Calculated properties

1. NbAl (P4/mmm): PBEsol conventional cell volume 33.35 Å³, number of atoms in the cell 2
2. AlInCu₂O₄ (P3̄m1): AM05 cell volume 94.41 Å³, number of formula units Z 1
3. Tc₂TaSi (Fm3̄m): r2SCAN cell volume V (Z = 4) 231.2 Å³
4. Mo₂S₃Se (Imm2): PET-OMAD-S (machine-learned potential) unit cell volume 440.3 Å³, number of atoms in the cell 24, volume per atom 18.34 Å³
5. Au₇Ni (Fm3̄m): OFR2 volume of the unit cell (Z = 4) 523.9 Å³
6. Ag2OF2 (C2/m): r2SCAN conventional cell volume (Z = 4) 310.6 Å³, volume per atom 15.53 Å³
7. AlIn₂AsSb₂ (P3m1): r2SCAN conventional cell volume (6 atoms) 186.3 Å³
8. Ti₃AlSiN₆ (P2₁/m): r2SCAN volume of the conventional unit cell (Z = 2) 223.1 Å³, volume per atom 10.14 Å³
9. SnLaZn (P4/nmm): optB86b-vdW unit-cell volume (6 atoms) 154.7 Å³, volume per atom 25.78 Å³
10. LaOI (R-3m): r²SCAN+rVV10 unit cell volume (hexagonal axes) 486.4 Å³, number of atoms in the cell 18
11. SnSSe (Cm): PBE+D3(BJ) cell volume 432.7 Å³, number of atoms in the cell 18
12. AlScBiLaO₆ (I4̄): PBEsol cell volume 235.8 Å³, number of formula units Z 2
13. Ti₄C₃O (R3̄m): HSE06 unit cell volume (hexagonal axes) 239.1 Å³, number of atoms in the cell 24
14. FeZrP (Pnma): r2SCAN unit cell volume (Z = 4) 174.5 Å³
15. defect chalcopyrite Al₂CdTe₄: PET-OMat-S (machine-learned potential) volume of the conventional unit cell (14 atoms) 472.8 Å³, volume per atom 33.77 Å³
16. Ga₁₆Co₆RhV₆ (Fm3̄m): PBE cell volume 1614 Å³, number of formula units Z 4